{"compound": "orthorhombic SnSbSe2Cl", "space_group": "Pnma", "method": "r2SCAN+rVV10", "volume of the conventional unit cell [Å³]": 588.0, "number of formula units Z": 4}
{"compound": "B3AlP3As", "space_group": "Pmm2", "method": "LDA", "volume of the conventional unit cell [Å³]": 109.3, "number of atoms in the cell": 8, "volume per atom [Å³]": 13.66}
{"compound": "Cd4SSeTe2", "space_group": "Pm", "method": "PBEsol", "volume of the conventional unit cell [Å³]": 241.7, "number of atoms in the cell": 8, "volume per atom [Å³]": 30.21}
{"compound": "D024 TiPd3", "space_group": "P63/mmc", "method": "PET-OMATPES (a learned potential that was trained on r2SCAN), at its own relaxed structure and not DFT's", "volume of the conventional unit cell [Å³]": 236.5, "number of formula units Z": 4}
{"compound": "PbHg2SSe2", "space_group": "Cmc21", "method": "PBEsol", "volume of the conventional unit cell (Z = 4) [Å³]": 731.3}
{"compound": "orthorhombic PtNiAlAs", "space_group": "Pmn21", "method": "PBE", "volume of the conventional unit cell [Å³]": 121.6, "number of atoms in the cell": 8}
{"compound": "CdHg2ZnS4", "space_group": "C2", "method": "SevenNet-0 (machine-learned potential)", "volume of the conventional unit cell [Å³]": 401.3, "number of atoms in the cell": 16}
{"compound": "monoclinic TaWV2C4", "space_group": "C2/m", "method": "HSE03", "volume of the conventional unit cell [Å³]": 155.7, "number of formula units Z": 2, "volume per atom [Å³]": 9.730}
{"compound": "tetragonal Mg6GeN2Se", "space_group": "P4/mmm", "method": "HSE06", "volume of the conventional unit cell [Å³]": 151.4, "number of atoms in the cell": 10}
{"compound": "Ca2Ga3Al", "space_group": "Cm", "method": "PBEsol", "volume of the conventional unit cell [Å³]": 249.7, "number of atoms in the cell": 12}
{"compound": "monoclinic Rb2KSn2Cl7", "space_group": "C2/m", "method": "r2SCAN+rVV10", "volume of the conventional unit cell (24 atoms) [Å³]": 813.1}
{"compound": "ScReAl", "space_group": "Cmcm", "method": "r2SCAN", "volume of the conventional unit cell [Å³]": 411.6, "number of formula units Z": 8}
{"compound": "orthorhombic K2Zn", "space_group": "Pnma", "method": "r2SCAN+rVV10", "volume of the conventional unit cell (Z = 4) [Å³]": 619.6}
{"compound": "orthorhombic CaYInTe3", "space_group": "Imm2", "method": "PBE", "volume of the conventional unit cell (12 atoms) [Å³]": 400.9, "volume per atom [Å³]": 33.41}
{"compound": "rhombohedral SnZnTe2", "space_group": "R-3m", "method": "PBE", "volume of the conventional unit cell (hexagonal axes) [Å³]": 337.1, "number of formula units Z": 3}
{"compound": "MgZn2O3", "space_group": "Immm", "method": "rigid-ion Morse (force field)", "volume of the conventional unit cell (Z = 2) [Å³]": 110.5, "volume per atom [Å³]": 9.208}
{"compound": "tetragonal LaRh2B2C", "space_group": "I4/mmm", "method": "PBE", "volume of the conventional unit cell [Å³]": 158.2, "number of atoms in the cell": 12}
{"compound": "orthorhombic Zn3HgS4", "space_group": "Cmmm", "method": "PET-OMat-S (machine-learned potential)", "volume of the conventional unit cell [Å³]": 291.6, "number of formula units Z": 2}
{"compound": "tetragonal CaMoSe4", "space_group": "I41/a", "method": "PBEsol", "volume of the conventional unit cell (Z = 4) [Å³]": 635.8}
{"compound": "tetragonal TiNbRh6In4", "space_group": "I4/mmm", "method": "HSE12s", "volume of the conventional unit cell (24 atoms) [Å³]": 386.1}
{"compound": "Bi4GeSe3", "space_group": "P2/c", "method": "SevenNet-0 (machine-learned potential)", "remark": "doubtful: it relaxed to a cell whose proportions differ from the given one's by over 8%", "volume of the conventional unit cell (16 atoms) [Å³]": 461.8}
{"compound": "cubic AuIn3", "space_group": "Pm-3m", "method": "r2SCAN", "volume of the conventional unit cell [Å³]": 299.6, "number of atoms in the cell": 12}
{"compound": "Mg6Pd5HfBr36", "space_group": "C2", "method": "r2SCAN", "volume of the conventional unit cell (Z = 2) [Å³]": 2868}
{"compound": "rhombohedral MgZn4O5", "space_group": "R3m", "method": "PBE", "volume of the conventional unit cell (hexagonal axes) [Å³]": 373.0, "number of formula units Z": 3}
{"compound": "Zr3TiO8", "space_group": "I-42m", "method": "PBE", "volume of the conventional unit cell [Å³]": 271.7, "number of formula units Z": 2, "volume per atom [Å³]": 11.32}
{"compound": "monoclinic NbWTi2O8", "space_group": "P2/m", "method": "PBE", "volume of the conventional unit cell (12 atoms) [Å³]": 134.5}
{"compound": "orthorhombic Ba2MgInZn2Ga4", "space_group": "C222", "method": "HSE06", "volume of the conventional unit cell (20 atoms) [Å³]": 482.1}
{"compound": "rhombohedral yttrium(III) oxide", "space_group": "R-3c", "method": "r2SCAN", "volume of the conventional unit cell (hexagonal axes) [Å³]": 436.8, "number of formula units Z": 6}
{"compound": "orthorhombic Rb2Bi3", "space_group": "Fmmm", "method": "r2SCAN", "volume of the conventional unit cell (Z = 8) [Å³]": 1776}
{"compound": "WMo2SiN2", "space_group": "P4mm", "method": "PBEsol", "volume of the conventional unit cell (Z = 1) [Å³]": 69.74}
{"compound": "orthorhombic Sc3ZnS", "space_group": "Cmcm", "method": "HSE06", "volume of the conventional unit cell [Å³]": 402.0, "number of atoms in the cell": 20}
{"compound": "orthorhombic La5Pb2Ge2", "space_group": "Cmce", "method": "r2SCAN", "volume of the conventional unit cell [Å³]": 1147, "number of formula units Z": 4}